compound; symmetry; theory; result
VCdCaO3Te; P21; r²SCAN; "unit cell volume 1245 Å³; number of formula units Z 10"
AsSe2; C2; rVV10; cell volume (24 atoms) 644.9 Å³